{"formula": "V12AuGa3", "sg": "Pmmm", "xc": "r2SCAN", "second-order elastic constant C44 [GPa]": 65.5, "second-order elastic constant C55 [GPa]": 66.4, "second-order elastic constant C66 [GPa]": 61.5}
{"formula": "Ag2PS5", "sg": "Cm", "xc": "r2SCAN+rVV10", "second-order elastic constant C44 [GPa]": 13.5, "second-order elastic constant C55 [GPa]": 12.0, "second-order elastic constant C66 [GPa]": 7.5, "second-order elastic constant C15 [GPa]": 6.7, "second-order elastic constant C25 [GPa]": 0.5, "second-order elastic constant C35 [GPa]": 2.3}
{"formula": "Y2Fe2C3", "sg": "C2/m", "xc": "r2SCAN", "second-order elastic constant C44 [GPa]": 85.7, "second-order elastic constant C55 [GPa]": 85.4, "second-order elastic constant C66 [GPa]": 63.5, "second-order elastic constant C15 [GPa]": -18.3, "second-order elastic constant C25 [GPa]": 2.5, "second-order elastic constant C35 [GPa]": -10.6}
{"formula": "ZrCoZn5", "sg": "P4/mmm", "xc": "r2SCAN", "second-order elastic constant C11 [GPa]": 174, "second-order elastic constant C12 [GPa]": 36.1, "second-order elastic constant C13 [GPa]": 90.0, "second-order elastic constant C33 [GPa]": 145, "second-order elastic constant C44 [GPa]": 77.2, "second-order elastic constant C66 [GPa]": 38.9}
{"formula": "Eu2(C2O4)(HPO3)2·4H2O", "sg": "P-1", "xc": "r2SCAN", "second-order elastic constant C11 [GPa]": 104, "second-order elastic constant C12 [GPa]": 24.4, "second-order elastic constant C13 [GPa]": 25.4, "second-order elastic constant C22 [GPa]": 110, "second-order elastic constant C23 [GPa]": 27.1, "second-order elastic constant C33 [GPa]": 62.1}
{"formula": "C2H4K2N8O2", "sg": "P2_1/c", "xc": "r2SCAN+rVV10", "second-order elastic constant C44 [GPa]": 9.4, "second-order elastic constant C55 [GPa]": 6.5, "second-order elastic constant C66 [GPa]": 22.8, "second-order elastic constant C15 [GPa]": 1.5, "second-order elastic constant C25 [GPa]": 3.1, "second-order elastic constant C35 [GPa]": 5.2}
{"formula": "Bi2MnSe4", "sg": "C2/m", "xc": "r2SCAN+rVV10", "second-order elastic constant C46 [GPa]": -0.4}
{"formula": "Ti3InN", "sg": "C2/m", "xc": "r2SCAN", "second-order elastic constant C11 [GPa]": 268, "second-order elastic constant C12 [GPa]": 81.1, "second-order elastic constant C13 [GPa]": 72.6, "second-order elastic constant C22 [GPa]": 272, "second-order elastic constant C23 [GPa]": 123, "second-order elastic constant C33 [GPa]": 198}
{"formula": "Pt2CuAu", "sg": "R-3m", "xc": "r2SCAN", "second-order elastic constant C11 [GPa]": 344, "second-order elastic constant C12 [GPa]": 164, "second-order elastic constant C13 [GPa]": 153, "second-order elastic constant C33 [GPa]": 281, "second-order elastic constant C44 [GPa]": 32.9, "second-order elastic constant C14 [GPa]": 11.2}
{"formula": "C7H8N4", "sg": "P2_12_12", "xc": "r2SCAN+rVV10", "second-order elastic constant C11 [GPa]": 21.2, "second-order elastic constant C12 [GPa]": 10.4, "second-order elastic constant C13 [GPa]": 8.9, "second-order elastic constant C22 [GPa]": 30.0, "second-order elastic constant C23 [GPa]": 8.3, "second-order elastic constant C33 [GPa]": 13.9}
{"formula": "K2Zr(IO3)6", "sg": "R-3", "xc": "r2SCAN", "second-order elastic constant C15 [GPa]": 8.5}
{"formula": "CeHf3O8", "sg": "P1", "xc": "r2SCAN", "second-order elastic constant C45 [GPa]": -6.5, "second-order elastic constant C46 [GPa]": -5.5, "second-order elastic constant C56 [GPa]": -5.8}
{"formula": "CoNi4", "sg": "I4/m", "xc": "r2SCAN", "second-order elastic constant C16 [GPa]": -47.6}
{"formula": "V7Mo2", "sg": "C2/m", "xc": "r2SCAN", "second-order elastic constant C11 [GPa]": 285, "second-order elastic constant C12 [GPa]": 139, "second-order elastic constant C13 [GPa]": 167, "second-order elastic constant C22 [GPa]": 310, "second-order elastic constant C23 [GPa]": 141, "second-order elastic constant C33 [GPa]": 297}
{"formula": "HfAgZn11", "sg": "C2/m", "xc": "r2SCAN", "second-order elastic constant C44 [GPa]": 78.3, "second-order elastic constant C55 [GPa]": 64.1, "second-order elastic constant C66 [GPa]": 64.2, "second-order elastic constant C15 [GPa]": -1.1, "second-order elastic constant C25 [GPa]": 1.9, "second-order elastic constant C35 [GPa]": -4.6}
{"formula": "YFe2C2", "sg": "Fddd", "xc": "r2SCAN", "second-order elastic constant C44 [GPa]": 75.0, "second-order elastic constant C55 [GPa]": 122, "second-order elastic constant C66 [GPa]": 44.5}
{"formula": "BaZnCrF7", "sg": "P2_1/c", "xc": "r2SCAN+U", "second-order elastic constant C46 [GPa]": -7.6}
{"formula": "MgZn2IrO6", "sg": "R3", "xc": "r2SCAN and HSE06", "second-order elastic constant C11 [GPa]": 285, "second-order elastic constant C12 [GPa]": 141, "second-order elastic constant C13 [GPa]": 113, "second-order elastic constant C33 [GPa]": 234, "second-order elastic constant C44 [GPa]": 69.1, "second-order elastic constant C14 [GPa]": 3.6}
{"formula": "KCu4S3", "sg": "P4/mmm", "xc": "r2SCAN", "second-order elastic constant C11 [GPa]": 98.9, "second-order elastic constant C12 [GPa]": 21.5, "second-order elastic constant C13 [GPa]": 40.7, "second-order elastic constant C33 [GPa]": 69.5, "second-order elastic constant C44 [GPa]": 19.3, "second-order elastic constant C66 [GPa]": 18.6}
{"formula": "Gd3Sb5O12", "sg": "I-43m", "xc": "r2SCAN", "second-order elastic constant C11 [GPa]": 138, "second-order elastic constant C12 [GPa]": 33.3, "second-order elastic constant C44 [GPa]": 40.4}
{"formula": "Y2Mg2Pd3", "sg": "C2/m", "xc": "r2SCAN", "second-order elastic constant C44 [GPa]": 38.5, "second-order elastic constant C55 [GPa]": 29.7, "second-order elastic constant C66 [GPa]": 35.5, "second-order elastic constant C15 [GPa]": -11.1, "second-order elastic constant C25 [GPa]": 5.6, "second-order elastic constant C35 [GPa]": 4.9}
{"formula": "Nb5Al", "sg": "Cmmm", "xc": "r2SCAN", "second-order elastic constant C44 [GPa]": 55.2, "second-order elastic constant C55 [GPa]": 80.3, "second-order elastic constant C66 [GPa]": 40.6}
{"formula": "TiAu3", "sg": "Pmmn", "xc": "r2SCAN", "second-order elastic constant C44 [GPa]": 61.5, "second-order elastic constant C55 [GPa]": 46.3, "second-order elastic constant C66 [GPa]": 38.4}
{"formula": "Cu2Mn3Sn(PO4)6", "sg": "P1", "xc": "r2SCAN+U", "second-order elastic constant C45 [GPa]": 8.1, "second-order elastic constant C46 [GPa]": 1.7, "second-order elastic constant C56 [GPa]": -11.2}